r²SCAN predicts that Ni2ThSe4 (I4_1/a) has a cell volume of 602.3 Å³ and a number of formula units Z of 4.
PET-MAD-S 1.6 (machine-learned potential) predicts that InGaAl2P4 (Amm2) has a cell volume of 347.1 Å³ and a number of atoms in the cell of 16.
revTPSS gives MgLiN (P4_2/mmc) a cell volume (6 atoms) of 69.51 Å³.
GGA-PBEsol gives ScHfNO2 (I2_12_12_1) a cell volume of 240.7 Å³, a number of atoms in the cell of 20 and a volume per atom of 12.04 Å³.